Computed values

At the r²SCAN level, rhombohedral AlGa₃N₃P (R3m, no. 160) (-0.5% equibiaxial strain in (0001)) shows an atomic volume of 13.1 Å^3/atom.

According to r2SCAN+rVV10, monoclinic CuScSrTe₃ (P2₁/m, no. 11) has an energy above the convex hull of 0.0 meV per atom, a cohesion energy of 4.27 eV/atom, a theoretical density of 5.62 g/cm3 and a formation energy per atom including spin-orbit coupling of -1.295 eV/atom.

According to LDA+U, monoclinic I₆Pb₂V (C2/m, no. 12) has a largest atomic spin magnetic moment of 2.707 Bohr magnetons.

According to r²SCAN, cubic Al₄Ge₉La₁₇N₃₃ (F4̄3m, no. 216) has a number of electrons in occupied 4s states per Ge atom of 0.8, a band center ε_4s − E_VBM of occupied Ge states of -9.47 eV, a number of electrons in occupied 4p states per Ge atom of 1.2, a band center ε_4p − E_VBM of occupied Ge states of -3.84 eV, a number of electrons in occupied 2p states per N atom of 4.2 and a band center ε_2p − E_VBM of occupied N states of -1.87 eV.